First-principles data

Calculations on C7H20ClO2PSi2 in P-1 with r2SCAN+rVV10 yield an elastic constant C44 of 3.3 GPa, an elastic constant C55 of 3.8 GPa, an elastic constant C66 of 3.9 GPa, an elastic constant C14 of -0.7 GPa, an elastic constant C15 of 0.6 GPa and an elastic constant C16 of 0.7 GPa.
Calculations on Au4 Pd1 Ti1 in P21/m with r2SCAN yield a closest Ti–Au contact distance of 2.73 Å, a closest Pd–Au contact distance of 2.81 Å and a shortest Au–Au bond length of 2.82 Å.
Calculations on the (100) surface of FePtNi in C2 (8.5 Å film) with HSE03 yield a magnetization M of 1.54 Bohr magnetons per atom.
With r2SCAN+U, we obtain for Ce2 Cl5 F2 in Cmmm an absolute difference between majority- and minority-spin VBM energies of 0.62 eV and an energy of the other spin channel's band edge above the conduction band minimum of 1.57 eV.
Calculations on the point defect Cl_{S} in Cs1 S2 Tm1 in R-3m with r2SCAN+rVV10 with HSE06 band edges (remark: 4f levels left out) yield a (+/0) level relative to the valence band maximum of 2.95 eV and a donor ionization energy (+/0) of 0.05 eV.
With r2SCAN+rVV10, we obtain for Sb4 Sc1 Y3 in Cmmm an imaginary part of the dielectric constant due to interband transitions at 0.5 eV of 3.1, an imaginary part of the dielectric constant due to interband transitions at 0.75 eV of 0.68, an imaginary part of the dielectric constant due to interband transitions at 1 eV of 11, an imaginary part of the dielectric constant due to interband transitions at 1.25 eV of 16, an imaginary part of the dielectric constant due to interband transitions at 1.5 eV of 15 and an imaginary part of the dielectric constant due to interband transitions at 2 eV of 13.
Calculations on H1 I1 Pt1 in Ama2 with r2SCAN shifted to the HSE06 gap + SOC yield a refractive index n along [100] at λ = 589 nm of 4.59, a refractive index along the b axis at 589 nm of 3.51 and a refractive index for 589 nm light polarised parallel to the c-axis of 2.40.
Calculations on Ho2O2Se(01-11) [P-3m1]/MgTe2O5(010) [Pbcn] with r2SCAN+rVV10 yield a work per unit area to separate the interface into two free surfaces of 0.95 J m⁻², a d_min (film–substrate) of 1.94 Å and an interfacial dipole of 0.01 eV.